Simulation summary

Within LDA, Z phase (TaCrN) ((001) in-plane biaxial strain of +0.75%) is found to have a density of states within about 0.2 eV of the Fermi level of 0.373 states/eV per atom. Within r²SCAN, Ti5Mn4Co (P4/mmm) (remark: doubtful) is found to have a density of states within about 0.2 eV of the Fermi level of 0.751 states/eV per atom, a spin polarisation near the Fermi level of -64.50 % and a largest spin moment on one atom of 2.045 μB. Within LDA (VWN), Pt2Au (I4/mmm) is found to have a density of states within about 0.2 eV of the Fermi level of 1.309 states/eV per atom and a mean Fermi velocity of 3.500 10⁵ m/s. NbRu2 (I4/mmm) was studied in r2SCAN+SOC, where its density of states within about 0.2 eV of the Fermi level equals 0.757 states/eV per atom and its mean Fermi velocity equals 4.493 10⁵ m/s. LaNi3Cu2 (P6/mmm) (ε_biax = +2.4% in the (0001) plane, all other strains zero) was studied in MS-B86bl, where its density of states within about 0.2 eV of the Fermi level equals 0.626 states/eV per atom. the (001) ScPd4As2 surface (P4_2/mnm) (slab thickness = 4.0 Å) was studied in r²SCAN, where its density of states within about 0.2 eV of the Fermi level equals 0.832 states/eV per atom. The (100) surface of La3GeN (P4/mbm) (7.0 Å film) was studied in r2SCAN-L, where its density of states within about 0.2 eV of the Fermi level equals 1.326 states/eV per atom. Within optB86b-vdW, La2Pd4Al3Si (P-4m2) ((100) in-plane biaxial strain of +0.8%) (remark: doubtful) is found to have a density of states within about 0.2 eV of the Fermi level of 0.630 states/eV per atom. Al4N2PAs (P-42m) was studied in r²SCAN, where its density of states within about 0.2 eV of the Fermi level equals 0.114 states/eV per atom. NbPt2S3Se3 (Cm) was studied in LDA, where its density of states within about 0.2 eV of the Fermi level equals 0.240 states/eV per atom. Ru5Ge (Cmmm) was studied in r²SCAN, where its density of states within about 0.2 eV of the Fermi level equals 1.035 states/eV per atom. The (001) surface of ZrIn2 (I41/amd) (13.6 Å film) was studied in MVS, where its density of states within about 0.2 eV of the Fermi level equals 0.359 states/eV per atom. AgAu5Cu (Imm2) was studied in r²SCAN, where its density of states within about 0.2 eV of the Fermi level equals 0.258 states/eV per atom. Within r²SCAN, MgCuZn (Pm) is found to have a density of states within about 0.2 eV of the Fermi level of 0.221 states/eV per atom. Ba3Mg4La (P4/mmm) was studied in r2SCAN+D3(BJ)-ATM, where its density of states within about 0.2 eV of the Fermi level equals 0.853 states/eV per atom. Within r2SCAN+rVV10, W3Mo3Ni2 (P4mm) (applied [001]–[110] shear of +4.5%) is found to have a density of states within about 0.2 eV of the Fermi level of 0.765 states/eV per atom, an energy relative to the unstrained cell of 13.92 meV/atom and a shear stress of 6.896 GPa. Au2Sb3 (P6_3/mmc) (in the unit cell of Au2Bi3) was studied in HISS, where its density of states within about 0.2 eV of the Fermi level equals 0.446 states/eV per atom. NiCo2Si3 (P4/mmm) (on the lattice of RuCo2Si3) was studied in GGA-PBEsol, where its density of states within about 0.2 eV of the Fermi level equals 0.705 states/eV per atom. Within OFR2, CoNi4Cu2 (C2/m) is found to have a density of states within about 0.2 eV of the Fermi level of 1.079 states/eV per atom, a spin polarisation near the Fermi level of -67.55 % and a largest spin moment on one atom of 1.801 μB. Within vdW-DF-C09, Nb8Ru (I4/mmm) is found to have a density of states within about 0.2 eV of the Fermi level of 0.950 states/eV per atom. Within r2SCAN+D3(BJ), Zr2HfN3 (Immm) is found to have a density of states within about 0.2 eV of the Fermi level of 0.310 states/eV per atom. Within GGA-PBEsol, Mo2P (I4/mcm) is found to have a density of states within about 0.2 eV of the Fermi level of 0.736 states/eV per atom, a shear modulus (Hill average) of 80.57 GPa, a Young's modulus (Hill average) of 218.8 GPa, an elastic constant C11 of 455.4 GPa, an elastic constant C12 of 199.8 GPa and an elastic constant C13 of 229.0 GPa. Within LDA, ScInB2N4 (P4/mmm) is found to have a density of states within about 0.2 eV of the Fermi level of 0.205 states/eV per atom. Within GGA-PBEsol, CsAgF4 (P4/mmm) (in the unit cell of CsCuF4) is found to have a density of states within about 0.2 eV of the Fermi level of 0.205 states/eV per atom. Within r2SCAN+D3(BJ), TiZrGe (Ima2) is found to have a density of states within about 0.2 eV of the Fermi level of 0.463 states/eV per atom. YNi4Cd (F-43m) ((001) in-plane biaxial strain of +1%) was studied in LAK, where its density of states within about 0.2 eV of the Fermi level equals 0.633 states/eV per atom. TiAl2 (Pmmn) was studied in SG4, where its density of states within about 0.2 eV of the Fermi level equals 0.719 states/eV per atom. Within r²SCAN, HfNiAgAl (F-43m) (in the unit cell of TiNiAgAl) is found to have a density of states within about 0.2 eV of the Fermi level of 0.376 states/eV per atom, a mean Fermi velocity of 3.193 10⁵ m/s and a largest spin moment on one atom of 0.000 μB. Within HSE03, Sc3Pd2Au (P4/mmm) is found to have a density of states within about 0.2 eV of the Fermi level of 0.540 states/eV per atom. Within GGA-PBEsol, the (100) RhPt8Pd2 surface (C2/m) (slab thickness = 13.6 Å) is found to have a density of states within about 0.2 eV of the Fermi level of 1.811 states/eV per atom. Ti2ReS3Se3 (Cm) (on the lattice of Hf2ReS3Se3) was studied in r2SCAN+SOC, where its density of states within about 0.2 eV of the Fermi level equals 0.249 states/eV per atom. Within mBEEF, Fe5Si (P4/mmm) is found to have a density of states within about 0.2 eV of the Fermi level of 0.516 states/eV per atom, a spin polarisation near the Fermi level of -34.58 % and a largest spin moment on one atom of 2.699 μB.